First-principles data

crystal; space group; method; r2SCAN product λ⟨ω²⟩ of EPC constant and mean square phonon frequency [meV²]; logarithmic average phonon frequency ω_log in r2SCAN [meV]; defect-free depairing current density jdp [MA/cm²]
Ho-Pt compound HoPt; No. 62; DFT (r2SCAN); 34; 9.4; 0.00